DFT results

Q: What does r2SCAN give for monoclinic ReFe (space group C2/m)?
A: The unit cell volume (8 atoms) is 99.64 Å³ and the volume per atom is 12.46 Å³.

Q: What does r2SCAN give for TiRh2Ga (space group I4/mmm)?
A: The unit cell volume is 112.2 Å³ and the number of formula units Z is 2.